Crystal & Space group & System & Functional & Remark & Mean clamped-ion dielectric constant & n_avg (long-wavelength limit, mean over directions) \\
\hline
Cs2GeCl2I2 & I4/mmm & on the lattice of Cs2SnCl2I2 & DFT (r2SCAN) & doubtful: two programs disagree under PBEsol & 3.756 & 1.938 \\